{"compound": "tetragonal In3RuFe2", "space_group": "No. 123", "method": "WC", "DOS near EF (about ±0.2 eV) [states/eV per atom]": 1.084, "spin polarization near the Fermi level [%]": -64.98, "max. atomic spin moment ms [μB]": 2.033}
{"compound": "bcc chromium", "system": "under +2.25% shear between [001] and [110]", "method": "r2SCAN meta-GGA", "DOS near EF (about ±0.2 eV) [states/eV per atom]": 0.620, "average Fermi velocity [10⁵ m/s]": 5.638, "strain energy [meV/atom]": 1.392}